compound	space group	functional	bismuth 6s occupation number per atom	band center ε_6s − EF of occupied Bi states [eV]	bismuth 6p occupation number per atom	band center ε_6p − EF of occupied Bi states [eV]
orthorhombic BiSn4Ba	Immm, #71	r²SCAN	1.9	-10.79	3.2	-2.64